crystal & space group & theory & result \\
\hline
trigonal Ba$_5$Hf$_{12}$N$_{18}$ & P$\bar{3}$1m & r2SCAN, harmonic & first phonon band gap edge ratio from r2SCAN (upper/lower, 1 when there is no gap) 1.2; zero-point vibrational energy (ZPVE) from the r2SCAN meta-GGA 58.3 meV per atom; vib. entropy (298 K, r2SCAN) 808 J/(mol K) \\
Y3Rh4Ge4 & Immm & r²SCAN & ΔE$_{hull}$ 40 meV per atom; cohesive energy 5.48 eV/atom; total DOS at the Fermi energy 0.48 per eV per atom; γ$_{band}$ 12.5 mJ/(mol K²); density 8.15 g/cm³ \\
hexagonal Y$_3$PdGa$_3$Ge$_2$ & P$\bar{6}$2m & r²SCAN & ΔE$_{hull}$ 18 meV per atom; cohesive energy 4.48 eV/atom; total DOS at the Fermi energy 0.38 per eV per atom; γ$_{band}$ 8.01 mJ/(mol K²); density 6.76 g/cm³ \\
EuI2 & P21/c & r2SCAN+rVV10 & lattice vibrational entropy at 50 K 39.6 J/(mol K); lattice vibrational entropy at 100 K 81.6 J/(mol K); lattice vibrational entropy at 200 K 130.8 J/(mol K); lattice vibrational entropy at 298 K 159.9 J/(mol K); lattice vibrational entropy at 600 K 212.1 J/(mol K); lattice vibrational entropy at 1000 K 250.2 J/(mol K) \\
tetragonal ScGaGe$_2$ & P4/mmm & r²SCAN & ΔE$_{hull}$ 131 meV per atom; cohesive energy 3.99 eV/atom; total DOS at the Fermi energy 0.38 per eV per atom; γ$_{band}$ 3.56 mJ/(mol K²); density 6.10 g/cm³ \\
Ca3Ga2N4 & C2/m & r²SCAN & lattice vibrational entropy at 50 K 7.2 J/(mol K); lattice vibrational entropy at 100 K 36.9 J/(mol K); lattice vibrational entropy at 200 K 113.4 J/(mol K); lattice vibrational entropy at 298 K 179.1 J/(mol K); lattice vibrational entropy at 600 K 317.7 J/(mol K); lattice vibrational entropy at 1000 K 428.4 J/(mol K) \\
monoclinic BiIn$_3$Te$_6$ & P2$_1$/m & PET-MAD, harmonic, at constant volume, on a structure that the potential relaxed and DFT didn't & harmonic phonon heat capacity at 298 K calculated with a machine-learned potential 244 J/(mol K) \\
rhombohedral SrPdCuZn & R3m & r²SCAN & ΔE$_{hull}$ 23 meV per atom; cohesive energy 3.22 eV/atom; total DOS at the Fermi energy 0.39 per eV per atom; γ$_{band}$ 3.72 mJ/(mol K²); density 6.26 g/cm³ \\